Simulation summary

hexagonal Rb3Bi in P63/mmc, n-type conduction by HSE06 with spin–orbit coupling → thermoelectric power at 600 K and a carrier density of 1e+18 cm⁻³ -66 μV/K, thermoelectric power at 600 K and a carrier density of 1e+19 cm⁻³ -68 μV/K
tetragonal TaNbCo3Al3 in P4mm by MS-B86bl → formation energy -0.21 eV atom⁻¹
monoclinic Sc4GeSeS2 in P2/m by r²SCAN → formation energy -1.78 eV atom⁻¹
rhombohedral NaCeSeS in R3m by r2SCAN+rVV10 → basal-plane hole effective mass 22 m0